First-principles data

Within r²SCAN, NbO2 (space group C2/m) is found to have an RMS atomic displacement (Nb, a axis, 298 K) of 0.063 Å, a root-mean-square displacement of niobium atoms along b at 298 K of 0.061 Å, a root mean square atomic displacement (Nb, ∥ c, 298 K) of 0.061 Å, an RMS atomic displacement (O, a axis, 298 K) of 0.084 Å, a root-mean-square displacement of oxygen atoms along b at 298 K of 0.087 Å and a root mean square atomic displacement (O, ∥ c, 298 K) of 0.084 Å. CuCsS (space group Cmcm, orthorhombic) was studied in r²SCAN+rVV10, where its RMS atomic displacement (Cs, a axis, 298 K) equals 0.164 Å, its root-mean-square displacement of cesium atoms along b at 298 K equals 0.171 Å, its root mean square atomic displacement (Cs, ∥ c, 298 K) equals 0.180 Å, its RMS atomic displacement (Cu, a axis, 298 K) equals 0.174 Å, its root-mean-square displacement of copper atoms along b at 298 K equals 0.154 Å and its root mean square atomic displacement (Cu, ∥ c, 298 K) equals 0.128 Å. Li2Si2O5 (space group Ccc2, orthorhombic) was studied in r²SCAN, where its RMS atomic displacement (Li, a axis, 298 K) equals 0.103 Å, its root-mean-square displacement of lithium atoms along b at 298 K equals 0.106 Å, its root mean square atomic displacement (Li, ∥ c, 298 K) equals 0.109 Å, its RMS atomic displacement (Si, a axis, 298 K) equals 0.070 Å, its root-mean-square displacement of silicon atoms along b at 298 K equals 0.070 Å and its root mean square atomic displacement (Si, ∥ c, 298 K) equals 0.066 Å. Within r²SCAN, SrRb2P2O7 (space group C2/c, monoclinic) is found to have an RMS atomic displacement (P, a axis, 298 K) of 0.093 Å, a root-mean-square displacement of phosphorus atoms along b at 298 K of 0.090 Å, a root mean square atomic displacement (P, ∥ c, 298 K) of 0.093 Å, an RMS atomic displacement (O, a axis, 298 K) of 0.136 Å, a root-mean-square displacement of oxygen atoms along b at 298 K of 0.119 Å and a root mean square atomic displacement (O, ∥ c, 298 K) of 0.137 Å. Within r²SCAN+rVV10, AlCd2AgSe4 (space group I-42m, tetragonal) is found to have a root mean square atomic displacement (Ag, ∥ c, 298 K) of 0.194 Å, a 298 K rms displacement ⟨u_⊥c²⟩^(1/2) of silver atoms of 0.181 Å, a root mean square atomic displacement (Cd, ∥ c, 298 K) of 0.149 Å, a 298 K rms displacement ⟨u_⊥c²⟩^(1/2) of cadmium atoms of 0.145 Å, a root mean square atomic displacement (Al, ∥ c, 298 K) of 0.110 Å and a 298 K rms displacement ⟨u_⊥c²⟩^(1/2) of aluminum atoms of 0.115 Å. Within r²SCAN, Gd3WO9B (space group P63, hexagonal) is found to have a root mean square atomic displacement (O, ∥ c, 298 K) of 0.084 Å and a 298 K rms displacement ⟨u_⊥c²⟩^(1/2) of oxygen atoms of 0.085 Å. EuKSiS4 (space group P21, monoclinic) was studied in r²SCAN, where its RMS atomic displacement (K, a axis, 298 K) equals 0.191 Å, its root-mean-square displacement of potassium atoms along b at 298 K equals 0.193 Å, its root mean square atomic displacement (K, ∥ c, 298 K) equals 0.139 Å, its RMS atomic displacement (Eu, a axis, 298 K) equals 0.100 Å, its root-mean-square displacement of europium atoms along b at 298 K equals 0.114 Å and its root mean square atomic displacement (Eu, ∥ c, 298 K) equals 0.117 Å. GaCuAgF6 (space group C2/c, monoclinic) was studied in r²SCAN, where its RMS atomic displacement (Ga, a axis, 298 K) equals 0.104 Å, its root-mean-square displacement of gallium atoms along b at 298 K equals 0.099 Å, its root mean square atomic displacement (Ga, ∥ c, 298 K) equals 0.133 Å, its RMS atomic displacement (F, a axis, 298 K) equals 0.138 Å, its root-mean-square displacement of fluorine atoms along b at 298 K equals 0.136 Å and its root mean square atomic displacement (F, ∥ c, 298 K) equals 0.159 Å. ZnAlCrS4 (space group Imma) was studied in r²SCAN, where its RMS atomic displacement (Cr, a axis, 298 K) equals 0.073 Å, its root-mean-square displacement of chromium atoms along b at 298 K equals 0.070 Å, its root mean square atomic displacement (Cr, ∥ c, 298 K) equals 0.072 Å, its RMS atomic displacement (S, a axis, 298 K) equals 0.076 Å, its root-mean-square displacement of sulfur atoms along b at 298 K equals 0.076 Å and its root mean square atomic displacement (S, ∥ c, 298 K) equals 0.076 Å. Within r²SCAN+rVV10, Sr4Te3Se (space group P2/c, monoclinic) is found to have an RMS atomic displacement (Sr, a axis, 298 K) of 0.107 Å, a root-mean-square displacement of strontium atoms along b at 298 K of 0.107 Å, a root mean square atomic displacement (Sr, ∥ c, 298 K) of 0.108 Å, an RMS atomic displacement (Te, a axis, 298 K) of 0.103 Å, a root-mean-square displacement of tellurium atoms along b at 298 K of 0.102 Å and a root mean square atomic displacement (Te, ∥ c, 298 K) of 0.103 Å. Within r²SCAN+rVV10, Al2MgTe4 (space group I-4, tetragonal) is found to have a root mean square atomic displacement (Mg, ∥ c, 298 K) of 0.140 Å, a 298 K rms displacement ⟨u_⊥c²⟩^(1/2) of magnesium atoms of 0.128 Å, a root mean square atomic displacement (Al, ∥ c, 298 K) of 0.112 Å, a 298 K rms displacement ⟨u_⊥c²⟩^(1/2) of aluminum atoms of 0.119 Å, a root mean square atomic displacement (Te, ∥ c, 298 K) of 0.117 Å and a 298 K rms displacement ⟨u_⊥c²⟩^(1/2) of tellurium atoms of 0.117 Å. Within r²SCAN+rVV10, Ba3As2O (space group Pbam) is found to have an RMS atomic displacement (Ba, a axis, 298 K) of 0.117 Å, a root-mean-square displacement of barium atoms along b at 298 K of 0.118 Å, a root mean square atomic displacement (Ba, ∥ c, 298 K) of 0.101 Å, an RMS atomic displacement (As, a axis, 298 K) of 0.117 Å, a root-mean-square displacement of arsenic atoms along b at 298 K of 0.119 Å and a root mean square atomic displacement (As, ∥ c, 298 K) of 0.117 Å. Within r²SCAN+U, CoSr2BaO5 (space group I4/mcm, tetragonal) is found to have a root mean square atomic displacement (O, ∥ c, 298 K) of 0.106 Å and a 298 K rms displacement ⟨u_⊥c²⟩^(1/2) of oxygen atoms of 0.107 Å. Within r²SCAN, SnRhCuS4 (space group Imma, orthorhombic) is found to have an RMS atomic displacement (Cu, a axis, 298 K) of 0.100 Å, a root-mean-square displacement of copper atoms along b at 298 K of 0.114 Å, a root mean square atomic displacement (Cu, ∥ c, 298 K) of 0.105 Å, an RMS atomic displacement (Rh, a axis, 298 K) of 0.062 Å, a root-mean-square displacement of rhodium atoms along b at 298 K of 0.065 Å and a root mean square atomic displacement (Rh, ∥ c, 298 K) of 0.062 Å. AgTaS3 (space group Cmcm) was studied in r²SCAN, where its RMS atomic displacement (S, a axis, 298 K) equals 0.078 Å, its root-mean-square displacement of sulfur atoms along b at 298 K equals 0.085 Å and its root mean square atomic displacement (S, ∥ c, 298 K) equals 0.071 Å. SmO2H2Cl (space group Pnma, orthorhombic) was studied in r²SCAN, where its RMS atomic displacement (H, a axis, 298 K) equals 0.130 Å, its root-mean-square displacement of hydrogen atoms along b at 298 K equals 0.188 Å, its root mean square atomic displacement (H, ∥ c, 298 K) equals 0.171 Å, its RMS atomic displacement (Cl, a axis, 298 K) equals 0.109 Å, its root-mean-square displacement of chlorine atoms along b at 298 K equals 0.104 Å and its root mean square atomic displacement (Cl, ∥ c, 298 K) equals 0.128 Å. Ba3Mn2V4O14F2 (space group C2/m) was studied in r²SCAN+U, where its RMS atomic displacement (Ba, a axis, 298 K) equals 0.109 Å, its root-mean-square displacement of barium atoms along b at 298 K equals 0.100 Å, its root mean square atomic displacement (Ba, ∥ c, 298 K) equals 0.086 Å, its RMS atomic displacement (Mn, a axis, 298 K) equals 0.096 Å, its root-mean-square displacement of manganese atoms along b at 298 K equals 0.080 Å and its root mean square atomic displacement (Mn, ∥ c, 298 K) equals 0.095 Å. Ba2Ta6O21Se2 (space group C2/m, monoclinic) was studied in r²SCAN, where its RMS atomic displacement (Se, a axis, 298 K) equals 0.075 Å, its root-mean-square displacement of selenium atoms along b at 298 K equals 0.075 Å, its root mean square atomic displacement (Se, ∥ c, 298 K) equals 0.071 Å, its RMS atomic displacement (O, a axis, 298 K) equals 0.102 Å, its root-mean-square displacement of oxygen atoms along b at 298 K equals 0.103 Å and its root mean square atomic displacement (O, ∥ c, 298 K) equals 0.101 Å. Al2SrGeO6 (space group C2/c, monoclinic) was studied in r²SCAN, where its RMS atomic displacement (Sr, a axis, 298 K) equals 0.119 Å, its root-mean-square displacement of strontium atoms along b at 298 K equals 0.111 Å, its root mean square atomic displacement (Sr, ∥ c, 298 K) equals 0.084 Å, its RMS atomic displacement (Al, a axis, 298 K) equals 0.084 Å, its root-mean-square displacement of aluminum atoms along b at 298 K equals 0.084 Å and its root mean square atomic displacement (Al, ∥ c, 298 K) equals 0.074 Å. NiMg2O3 (space group C2/m, monoclinic) was studied in r²SCAN+U, where its RMS atomic displacement (Mg, a axis, 298 K) equals 0.063 Å, its root-mean-square displacement of magnesium atoms along b at 298 K equals 0.063 Å, its root mean square atomic displacement (Mg, ∥ c, 298 K) equals 0.064 Å, its RMS atomic displacement (Ni, a axis, 298 K) equals 0.059 Å, its root-mean-square displacement of nickel atoms along b at 298 K equals 0.059 Å and its root mean square atomic displacement (Ni, ∥ c, 298 K) equals 0.059 Å. Within r²SCAN, Zr2BaO5 (space group C2/m, monoclinic) is found to have an RMS atomic displacement (Ba, a axis, 298 K) of 0.151 Å, a root-mean-square displacement of barium atoms along b at 298 K of 0.081 Å, a root mean square atomic displacement (Ba, ∥ c, 298 K) of 0.103 Å, an RMS atomic displacement (Zr, a axis, 298 K) of 0.069 Å, a root-mean-square displacement of zirconium atoms along b at 298 K of 0.060 Å and a root mean square atomic displacement (Zr, ∥ c, 298 K) of 0.073 Å. Ru2MgBa3O9 (space group P63/mmc, hexagonal) was studied in r²SCAN, where its root mean square atomic displacement (O, ∥ c, 298 K) equals 0.086 Å and its 298 K rms displacement ⟨u_⊥c²⟩^(1/2) of oxygen atoms equals 0.087 Å. Within r²SCAN, PdSrTeO6 (space group P312, trigonal) is found to have a root mean square atomic displacement (O, ∥ c, 298 K) of 0.094 Å and a 298 K rms displacement ⟨u_⊥c²⟩^(1/2) of oxygen atoms of 0.085 Å. SnSc3S6 (space group R-3, rhombohedral) was studied in r²SCAN, where its root mean square atomic displacement (Sc, ∥ c, 298 K) equals 0.087 Å, its 298 K rms displacement ⟨u_⊥c²⟩^(1/2) of scandium atoms equals 0.093 Å, its root mean square atomic displacement (Sn, ∥ c, 298 K) equals 0.100 Å, its 298 K rms displacement ⟨u_⊥c²⟩^(1/2) of tin atoms equals 0.093 Å, its root mean square atomic displacement (S, ∥ c, 298 K) equals 0.093 Å and its 298 K rms displacement ⟨u_⊥c²⟩^(1/2) of sulfur atoms equals 0.097 Å. Within r²SCAN+U, YCu3V4O12 (space group C2/m) is found to have an RMS atomic displacement (Y, a axis, 298 K) of 0.079 Å, a root-mean-square displacement of yttrium atoms along b at 298 K of 0.080 Å, a root mean square atomic displacement (Y, ∥ c, 298 K) of 0.082 Å, an RMS atomic displacement (Cu, a axis, 298 K) of 0.069 Å, a root-mean-square displacement of copper atoms along b at 298 K of 0.068 Å and a root mean square atomic displacement (Cu, ∥ c, 298 K) of 0.071 Å. Within r²SCAN, ZnCd3O4 (space group Pmn21, orthorhombic) is found to have an RMS atomic displacement (O, a axis, 298 K) of 0.104 Å, a root-mean-square displacement of oxygen atoms along b at 298 K of 0.107 Å and a root mean square atomic displacement (O, ∥ c, 298 K) of 0.107 Å. Ti2CaO5 (space group Pmmn, orthorhombic) was studied in r²SCAN, where its RMS atomic displacement (O, a axis, 298 K) equals 0.089 Å, its root-mean-square displacement of oxygen atoms along b at 298 K equals 0.083 Å and its root mean square atomic displacement (O, ∥ c, 298 K) equals 0.096 Å. Al2Ba3Ge2 (space group Immm, orthorhombic) was studied in r²SCAN, where its RMS atomic displacement (Ba, a axis, 298 K) equals 0.112 Å, its root-mean-square displacement of barium atoms along b at 298 K equals 0.109 Å, its root mean square atomic displacement (Ba, ∥ c, 298 K) equals 0.114 Å, its RMS atomic displacement (Al, a axis, 298 K) equals 0.098 Å, its root-mean-square displacement of aluminum atoms along b at 298 K equals 0.123 Å and its root mean square atomic displacement (Al, ∥ c, 298 K) equals 0.099 Å. Within r²SCAN, SnCa2O2S2 (space group C2/m, monoclinic) is found to have an RMS atomic displacement (O, a axis, 298 K) of 0.087 Å, a root-mean-square displacement of oxygen atoms along b at 298 K of 0.096 Å, a root mean square atomic displacement (O, ∥ c, 298 K) of 0.109 Å, an RMS atomic displacement (S, a axis, 298 K) of 0.129 Å, a root-mean-square displacement of sulfur atoms along b at 298 K of 0.098 Å and a root mean square atomic displacement (S, ∥ c, 298 K) of 0.102 Å. MoVFeO7 (space group P-1, triclinic) was studied in r²SCAN+U, where its RMS atomic displacement (Fe, a axis, 298 K) equals 0.079 Å, its root-mean-square displacement of iron atoms along b at 298 K equals 0.084 Å, its root mean square atomic displacement (Fe, ∥ c, 298 K) equals 0.090 Å, its RMS atomic displacement (V, a axis, 298 K) equals 0.080 Å, its root-mean-square displacement of vanadium atoms along b at 298 K equals 0.078 Å and its root mean square atomic displacement (V, ∥ c, 298 K) equals 0.076 Å. Sn2CuAs3 (space group Cc, monoclinic) was studied in r²SCAN+rVV10, where its RMS atomic displacement (As, a axis, 298 K) equals 0.103 Å, its root-mean-square displacement of arsenic atoms along b at 298 K equals 0.102 Å and its root mean square atomic displacement (As, ∥ c, 298 K) equals 0.104 Å. scheelite-type VEuO4 was studied in r²SCAN, where its root mean square atomic displacement (Eu, ∥ c, 298 K) equals 0.066 Å, its 298 K rms displacement ⟨u_⊥c²⟩^(1/2) of europium atoms equals 0.071 Å, its root mean square atomic displacement (V, ∥ c, 298 K) equals 0.073 Å, its 298 K rms displacement ⟨u_⊥c²⟩^(1/2) of vanadium atoms equals 0.061 Å, its root mean square atomic displacement (O, ∥ c, 298 K) equals 0.088 Å and its 298 K rms displacement ⟨u_⊥c²⟩^(1/2) of oxygen atoms equals 0.087 Å.